r2SCAN with spin–orbit coupling run on SrBi2B4O10 (P-1), electrons (remark: The electrons are so heavy that they may hop rather than move in bands, which the calculation assumes) finished: absolute Seebeck coefficient S(T = 900 K) at doping level N = 1e+18 cm⁻³ = -748 μV/K, absolute Seebeck coefficient S(T = 900 K) at doping level N = 1e+19 cm⁻³ = -550 μV/K, absolute Seebeck coefficient S(T = 900 K) at doping level N = 1e+20 cm⁻³ = -351 μV/K, absolute Seebeck coefficient S(T = 900 K) at doping level N = 1e+21 cm⁻³ = -149 μV/K
r2SCAN with spin–orbit coupling run on Ca(HSeO₃)₂·H₂O (#2), p-type transport (remark: The holes are so heavy that they may hop rather than move in bands, which the calculation assumes) finished: absolute Seebeck coefficient S(T = 900 K) at doping level N = 1e+18 cm⁻³ = 784 μV/K, absolute Seebeck coefficient S(T = 900 K) at doping level N = 1e+19 cm⁻³ = 586 μV/K, absolute Seebeck coefficient S(T = 900 K) at doping level N = 1e+20 cm⁻³ = 387 μV/K, absolute Seebeck coefficient S(T = 900 K) at doping level N = 1e+21 cm⁻³ = 185 μV/K
r2SCAN with spin–orbit coupling run on CaGeN2 (I-42d), holes finished: absolute Seebeck coefficient S(T = 900 K) at doping level N = 1e+18 cm⁻³ = 699 μV/K, absolute Seebeck coefficient S(T = 900 K) at doping level N = 1e+19 cm⁻³ = 501 μV/K, absolute Seebeck coefficient S(T = 900 K) at doping level N = 1e+20 cm⁻³ = 310 μV/K, absolute Seebeck coefficient S(T = 900 K) at doping level N = 1e+21 cm⁻³ = 160 μV/K
r2SCAN with spin–orbit coupling run on Ga3AlO6 (P-1), electrons finished: absolute Seebeck coefficient S(T = 900 K) at doping level N = 1e+18 cm⁻³ = -485 μV/K, absolute Seebeck coefficient S(T = 900 K) at doping level N = 1e+19 cm⁻³ = -290 μV/K, absolute Seebeck coefficient S(T = 900 K) at doping level N = 1e+20 cm⁻³ = -119 μV/K
r2SCAN with spin–orbit coupling run on ordered CuIn₀.₅Al₀.₅Se₁.₅S₀.₅ (#1), negative charge carriers (e⁻) (remark: The undoped crystal's own electrons and holes change the coefficient by 10 μV/K or more up to 10¹⁸ per cm³ at 900 K, and the second set's often at heavier doping and lower temperature too. Those values hang on the gap, and on giving electrons and holes the same relaxation time. r2SCAN usually makes a gap too narrow. HSE06 gives these bands a gap of 1.55 eV) finished: absolute Seebeck coefficient S(T = 900 K) at doping level N = 1e+18 cm⁻³ = -364 μV/K, absolute Seebeck coefficient S(T = 900 K) at doping level N = 1e+19 cm⁻³ = -207 μV/K, absolute Seebeck coefficient S(T = 900 K) at doping level N = 1e+20 cm⁻³ = -83 μV/K
r2SCAN with spin–orbit coupling run on K₂PdC₂ (#164), p-type transport finished: absolute Seebeck coefficient S(T = 900 K) at doping level N = 1e+18 cm⁻³ = 801 μV/K, absolute Seebeck coefficient S(T = 900 K) at doping level N = 1e+19 cm⁻³ = 607 μV/K, absolute Seebeck coefficient S(T = 900 K) at doping level N = 1e+20 cm⁻³ = 408 μV/K, absolute Seebeck coefficient S(T = 900 K) at doping level N = 1e+21 cm⁻³ = 210 μV/K